| Formula | Symmetry | Theory | Remark | Result |
|---|---|---|---|---|
| Pt2Cu3Au3 | No. 10 | EAM (force field) | - | unit-cell volume 116.2 Å³; number of formula units Z 1 |
| Mg2ZnO3 | No. 12 | r2SCAN+rVV10 | - | volume of the conventional unit cell (Z = 4) 224.9 Å³ |
| VSiF6 | No. 163 | r2SCAN+U | - | unit cell volume (Z = 2) 175.5 Å³ |
| Cu3Au-type PtCu3 | - | optB86b-vdW | - | volume of the conventional unit cell 50.68 Å³; number of formula units Z 1; volume per atom 12.67 Å³ |
| NdBN3H3 | No. 176 | r2SCAN | - | volume of the conventional unit cell 173.1 Å³; number of atoms in the cell 16 |
| LiFePb2O6 | No. 146 | r2SCAN | doubtful: the run may have ended in a false, metastable or unconverged electronic or spin state | conventional cell volume (hexagonal axes, 30 atoms) 343.8 Å³ |
| Ge5C | P3m1 | GFN1-xTB (tight binding) | - | unit cell volume (Z = 1) 123.7 Å³; volume per atom 20.62 Å³ |
| SnZnSeTe | No. 6 | PBEsol | - | volume of the unit cell 112.0 Å³; number of atoms in the cell 4 |